1. Bi2(CO3)3 [R-3c]: hybrid DFT (HSE06) volume of the unit cell (hexagonal axes) 1167 Å³, number of atoms in the cell 84
2. Ti₅In₂C₃ [R3̄m]: DFT (r2SCAN) unit cell volume (hexagonal axes) 420.9 Å³, number of atoms in the cell 30
3. PdFe₆ [C2/m]: SevenNet-0 (machine-learned potential) conventional cell volume 172.5 Å³, number of formula units Z 2
4. YCoGa₂ [Cmcm]: DFT (PBEsol) unit-cell volume 267.0 Å³, number of atoms in the cell 16
5. MgRu₂Se₅ [Pmn2₁]: r2SCAN+rVV10 volume of the conventional unit cell (Z = 10) 1493 Å³
6. La₄SeS₃Cl₄ [Pm]: HISS+SOC cell volume V 288.7 Å³, number of formula units Z 1, volume per atom 24.06 Å³
7. Ti₂Ta₂Hg₂C₃ [P3̄m1]: r2SCAN+rVV10 volume of the unit cell 123.0 Å³, number of atoms in the cell 9
8. Na2LaBiTeS3 [Pm]: DFT (LDA) unit-cell volume (8 atoms) 203.9 Å³
9. Sr₃Ni₂O₅ [Immm]: DFT (r2SCAN) unit cell volume 270.6 Å³, number of formula units Z 2
10. La4N3H2F [P2/m]: PET-MAD-S 1.6 (machine-learned potential) unit cell volume 171.1 Å³, number of formula units Z 1
11. Cs₃SbF₈ [P6₃mc]: DFT (r2SCAN) volume of the unit cell 483.1 Å³, number of formula units Z 2
12. nickel(III) phosphate (NiPO₄) [P3₁21]: DFT (r2SCAN) unit cell volume (Z = 3) 229.8 Å³
13. Pb₃Zn₂SeSTe₃ [Cm]: rev-vdW-DF2 volume of the conventional unit cell (20 atoms) 646.8 Å³
14. Cs2TlFeF6 [Fm-3m]: r2SCAN+U cell volume V 785.2 Å³, number of atoms in the cell 40
15. Cr3Si-type Ti₃Hg: DFT (r2SCAN) unit-cell volume 138.6 Å³, number of atoms in the cell 8
16. MnB2 [P6/mmm]: PET-OMat-S (machine-learned potential) unit cell volume 22.64 Å³, number of formula units Z 1